First-principles data

r2SCAN+U run on SrCa2CoF8 [#10] finished: field gradient Vzz (Sr) = -1.34 ×10²¹ V/m², field gradient's asymmetry (Sr) = 0.61, quadrupole coupling size (Sr) = 9.88 MHz, highest NQR line (Sr) = 1.60 MHz, field gradient Vzz (Ca) = 0.80 ×10²¹ V/m², field gradient's asymmetry (Ca) = 0.26
r2SCAN run on Ra2AlH7 [#15] finished: field gradient Vzz (Al) = 0.52 ×10²¹ V/m², field gradient's asymmetry (Al) = 0.33, quadrupole coupling size (Al) = 1.85 MHz, highest NQR line (Al) = 0.544 MHz